Simulation summary

Crystal, Symmetry, Functional, Result
RbZnInI4, "P21/m, no. 11", r2SCAN+rVV10, unsigned quadrupole coupling constant (QCC) of Zn 3.27 MHz; max. NQR freq. (Zn) 0.879 MHz; Vzz at the In nucleus -1.40 ×10²¹ V/m²; EFG asymmetry (In) 0.17; unsigned quadrupole coupling constant (QCC) of In 26.2 MHz; max. NQR freq. (In) 4.36 MHz
Na2Bi(CO3)(PO4), "P21/m, no. 11", DFT-r2SCAN, unsigned quadrupole coupling constant (QCC) of Bi 231 MHz; max. NQR freq. (Bi) 38.6 MHz; Vzz at the C nucleus 4.02 ×10²¹ V/m²; EFG asymmetry (C) 0.47; Vzz at the P nucleus -2.37 ×10²¹ V/m²; EFG asymmetry (P) 0.47
ZrOF2, "Pnna, no. 52", DFT-r2SCAN, unsigned quadrupole coupling constant (QCC) of O 0.743 MHz; max. NQR freq. (O) 0.202 MHz; Vzz at the F nucleus 4.04 ×10²¹ V/m²; EFG asymmetry (F) 0.43
NaUI4Br2, "C2, no. 5", r2SCAN+U, unsigned quadrupole coupling constant (QCC) of Br 108 MHz; max. NQR freq. (Br) 53.9 MHz
Y4AlSe2S, "P2/m, no. 10", DFT-r2SCAN, unsigned quadrupole coupling constant (QCC) of S 2.62 MHz; max. NQR freq. (S) 1.41 MHz
InAl2N3, "Cmc21, no. 36", DFT-r2SCAN, unsigned quadrupole coupling constant (QCC) of Al 1.00 MHz; max. NQR freq. (Al) 0.291 MHz
Mg2NiRh, "P4/mmm, no. 123", DFT-r2SCAN, unsigned quadrupole coupling constant (QCC) of Ni 8.90 MHz; max. NQR freq. (Ni) 4.45 MHz; Vzz at the Rh nucleus 1.55 ×10²¹ V/m²; EFG asymmetry (Rh) 0.00
CsRbPtTe2, Imm2, r2SCAN+rVV10, unsigned quadrupole coupling constant (QCC) of Rb 11.2 MHz; max. NQR freq. (Rb) 6.17 MHz; Vzz at the Te nucleus -33.7 ×10²¹ V/m²; EFG asymmetry (Te) 0.31
tolbachite (CuCl2), -, r2SCAN+U+rVV10, unsigned quadrupole coupling constant (QCC) of Cl 21.6 MHz; max. NQR freq. (Cl) 11.0 MHz
ordered Sr0.5Ca0.5Au, "Amm2, no. 38", DFT-r2SCAN, unsigned quadrupole coupling constant (QCC) of Ca 0.675 MHz; max. NQR freq. (Ca) 0.138 MHz
ScTiCo, P-62m, DFT-r2SCAN, unsigned quadrupole coupling constant (QCC) of Ti 7.35 MHz; max. NQR freq. (Ti) 1.51 MHz
Ca2Ru2Si2B, C2/m, DFT-r2SCAN, unsigned quadrupole coupling constant (QCC) of B 1.81 MHz; max. NQR freq. (B) 0.922 MHz
BaMg2RhIn, "P4/mmm, no. 123", DFT-r2SCAN, unsigned quadrupole coupling constant (QCC) of In 531 MHz; max. NQR freq. (In) 88.5 MHz
Mo2Ir3Zn, P4/mmm, DFT-r2SCAN, unsigned quadrupole coupling constant (QCC) of Zn 0.560 MHz; max. NQR freq. (Zn) 0.168 MHz
CaLa2Pd4Ga2, "C2/m, no. 12", DFT-r2SCAN, unsigned quadrupole coupling constant (QCC) of La 31.5 MHz; max. NQR freq. (La) 6.75 MHz; Vzz at the Ga nucleus 9.07 ×10²¹ V/m²; EFG asymmetry (Ga) 0.15; unsigned quadrupole coupling constant (QCC) of Ga 37.5 MHz; max. NQR freq. (Ga) 18.8 MHz
Sc3MgPd2, P4/mmm, DFT-r2SCAN, unsigned quadrupole coupling constant (QCC) of Pd 29.9 MHz; max. NQR freq. (Pd) 8.98 MHz
BaMg2Al, "Cmcm, no. 63", DFT-r2SCAN, unsigned quadrupole coupling constant (QCC) of Mg 5.21 MHz; max. NQR freq. (Mg) 1.56 MHz; Vzz at the Al nucleus -0.56 ×10²¹ V/m²; EFG asymmetry (Al) 0.70; unsigned quadrupole coupling constant (QCC) of Al 1.99 MHz; max. NQR freq. (Al) 0.553 MHz
Mn2Au3Al3, P63/mcm, DFT-r2SCAN, unsigned quadrupole coupling constant (QCC) of Al 11.6 MHz; max. NQR freq. (Al) 3.33 MHz
La4NbN5, "I4, no. 79", DFT-r2SCAN, unsigned quadrupole coupling constant (QCC) of Nb 114 MHz; max. NQR freq. (Nb) 18.9 MHz
CaNi2P2, "I4/mmm, no. 139", DFT-r2SCAN, unsigned quadrupole coupling constant (QCC) of Ni 5.31 MHz; max. NQR freq. (Ni) 2.65 MHz; Vzz at the P nucleus 6.05 ×10²¹ V/m²; EFG asymmetry (P) 0.00
FrPN2, "C2/c, no. 15", DFT-r2SCAN, unsigned quadrupole coupling constant (QCC) of N 2.32 MHz; max. NQR freq. (N) 1.99 MHz
K2CoBr2F2, "C2/m, no. 12", r2SCAN+U, unsigned quadrupole coupling constant (QCC) of Co 98.2 MHz; max. NQR freq. (Co) 20.8 MHz; Vzz at the Br nucleus -10.6 ×10²¹ V/m²; EFG asymmetry (Br) 0.45; unsigned quadrupole coupling constant (QCC) of Br 79.0 MHz; max. NQR freq. (Br) 40.8 MHz
Zr2PdZn, P4/mmm, DFT-r2SCAN, unsigned quadrupole coupling constant (QCC) of Pd 122 MHz; max. NQR freq. (Pd) 36.7 MHz; Vzz at the Zn nucleus 1.05 ×10²¹ V/m²; EFG asymmetry (Zn) 0.00; unsigned quadrupole coupling constant (QCC) of Zn 3.09 MHz; max. NQR freq. (Zn) 0.928 MHz
TaNi9Sb2, "P4/mmm, no. 123", DFT-r2SCAN, unsigned quadrupole coupling constant (QCC) of Sb 34.9 MHz; max. NQR freq. (Sb) 10.5 MHz
La3MgGa2, P4/mmm, DFT-r2SCAN, unsigned quadrupole coupling constant (QCC) of Ga 12.2 MHz; max. NQR freq. (Ga) 6.08 MHz
C14H10Br2CoN2S2, "P2/c, no. 13", r2SCAN+rVV10, unsigned quadrupole coupling constant (QCC) of Co 69.7 MHz; max. NQR freq. (Co) 14.5 MHz; Vzz at the S nucleus 16.1 ×10²¹ V/m²; EFG asymmetry (S) 0.53; unsigned quadrupole coupling constant (QCC) of S 27.0 MHz; max. NQR freq. (S) 14.1 MHz
La2IrIn, "Cmcm, no. 63", DFT-r2SCAN, unsigned quadrupole coupling constant (QCC) of In 295 MHz; max. NQR freq. (In) 49.0 MHz
MnNbF6, "P-1, no. 2", r2SCAN+U, unsigned quadrupole coupling constant (QCC) of Nb 90.1 MHz; max. NQR freq. (Nb) 14.0 MHz
SrAgGa2Al, "I-4m2, no. 119", DFT-r2SCAN, unsigned quadrupole coupling constant (QCC) of Al 3.81 MHz; max. NQR freq. (Al) 1.14 MHz
NaAuThTe3, "Cmcm, no. 63", r2SCAN+rVV10, unsigned quadrupole coupling constant (QCC) of Th 667 MHz; max. NQR freq. (Th) 197 MHz
scheelite-type BiAsO4, -, DFT-r2SCAN, unsigned quadrupole coupling constant (QCC) of As 29.0 MHz; max. NQR freq. (As) 14.5 MHz; Vzz at the O nucleus 13.5 ×10²¹ V/m²; EFG asymmetry (O) 0.48; unsigned quadrupole coupling constant (QCC) of O 8.36 MHz; max. NQR freq. (O) 2.41 MHz
CePd2Ga3, "P6/mmm, no. 191", DFT-r2SCAN, unsigned quadrupole coupling constant (QCC) of Ga 26.3 MHz; max. NQR freq. (Ga) 13.3 MHz